We ran r2SCAN + spin-orbit coupling on BiCu2O2Se2Y in P4mm, #99 and found that its r²SCAN energy gap with spin-orbit interaction is 0.56 eV.